Measured properties

| composition | Sommerfeld coefficient [mJ/(mol K²)], measured |
|---|---|
| ZrNi2Al (Heusler) | 13.668 |
| UAl2 (spin-fluctuation enhanced; fit with T^2 ln T term, 1.3 to 8 K) | 131.31 |
| Rh (Fm-3m, fcc) | 4.6 |
| YbBiPd (heavy-fermion low-temperature C/T) | 240 |
| ThNiSn (semiconductor; attributed to impurities or crystal imperfection) | 0.9 |
| CePdIn | 330 |
| Pt (face-centered cubic) | 6.69 |
| Fe (low temperature) | 5.02 |
| Yb4As3 (trigonal charge-ordered, low-temperature T-linear term, low carrier density) | 205.1 |
| Mo (Im-3m, bcc) | 1.84 |
| U (orthorhombic) | 10.3 |
| CeCu2In (Fm-3m, L2_1 Heusler, heavy fermion, low temperature) | 1400 |
| UPt4Au (low-temperature C/T, lowest T or extrapolated to 0 K) | 726 |
| EuPt4Ge12 (Im-3, filled skutterudite) | 219 |
| Pb (from critical-field curve, assuming parabolic law) | 3 |
| CePd2Si2 (magnetically ordered state) | 250 |